a photovoltaic cell's simulation (drift-diffusion, with HSE06's gap and AMSET on r2SCAN's bands) run on SbSe2 in #36 finished: cell efficiency in sunlight = 3.52 %, fill factor in sunlight = 47 %, short-circuit current per watt in sunlight = 460 mA/W, open-circuit voltage in sunlight = 0.16 V